| Formula | Functional | Remark | Result |
|---|---|---|---|
| P63/mmc BaAgP(10-10) on I41/amd ZrSiO4(110) | r²SCAN+rVV10 with HSE06 band edges | - | valence-band offset (BaAgP minus ZrSiO4) 5.02 eV; conduction-band offset (BaAgP minus ZrSiO4) -0.73 eV |
| cubic InSb (110) with a rhombohedral KLaTe2 (10-14) overlayer | r²SCAN+rVV10 with HSE06 band edges | - | valence-band offset (KLaTe2 minus InSb) -0.972 eV; conduction-band offset (KLaTe2 minus InSb) 0.899 eV |
| F-43m CdSe(111)A on R-3m Bi2Se3(0001) | r²SCAN+rVV10 with HSE06 band edges | - | valence-band offset (CdSe minus Bi2Se3) 0.56 eV |
| P4/nmm LaCuOS(001) on I41/amd HfSiO4(100) | r²SCAN+rVV10 with HSE06 band edges | - | valence-band offset (LaCuOS minus HfSiO4) 4.52 eV; conduction-band offset (LaCuOS minus HfSiO4) 0.09 eV |
| sulvanite-type Cu3VSe4 (110) with a cubic ZnS (110) overlayer | r²SCAN+rVV10 with HSE06 band edges | - | valence-band offset (ZnS minus Cu3VSe4) -1.42 eV; conduction-band offset (ZnS minus Cu3VSe4) 0.29 eV |
| I-42d AgAlSe2(103) on I-42d AgInSe2(103) | HSE06 | not checked against measurements | valence-band offset (AgAlSe2 minus AgInSe2) -0.36 eV; conduction-band offset (AgAlSe2 minus AgInSe2) 1.06 eV |
| cubic Mg2Sn (111) with a rhombohedral In6WO12 (0001) overlayer | r²SCAN+rVV10 with HSE06 band edges | - | valence-band offset (In6WO12 minus Mg2Sn) -4.15 eV; conduction-band offset (In6WO12 minus Mg2Sn) -0.47 eV |
| tetragonal CuGaS2 (110) with a cubic CuCl (110) overlayer | HSE06 | this method missed its lab check | valence-band offset (CuCl minus CuGaS2) 0.14 eV; conduction-band offset (CuCl minus CuGaS2) 0.31 eV |
| tetragonal PdSe (100) with an orthorhombic Ca3AsN (110) overlayer | r²SCAN+rVV10 with HSE06 band edges | - | valence-band offset (Ca3AsN minus PdSe) 0.48 eV; conduction-band offset (Ca3AsN minus PdSe) 1.20 eV |
| tetragonal ZnSiAs2 (110) with a cubic AlAs (110) overlayer, lattice match 2 | HSE06 | not checked against measurements | valence-band offset (AlAs minus ZnSiAs2) -0.35 eV; conduction-band offset (AlAs minus ZnSiAs2) -0.07 eV |
| cubic CdS (100) with a trigonal BaSb2O6 (11-20) overlayer | r²SCAN+rVV10 with HSE06 band edges | - | valence-band offset (BaSb2O6 minus CdS) -1.80 eV; conduction-band offset (BaSb2O6 minus CdS) 0.95 eV |
| spinel ZnCr2O4 (100) with a tetragonal Pb2ZrTiO6 (110) [perovskite (100)] overlayer | r²SCAN+rVV10 with HSE06 band edges | - | valence-band offset (Pb2ZrTiO6 minus ZnCr2O4) 0.35 eV |